Computed values

r2SCAN meta-GGA gives a sheet of TiVSn2S8 (P2/m) (1 layer) (remark: doubtful: it includes the strain energy of another functional's geometry) a heat of formation of -0.80 eV per atom.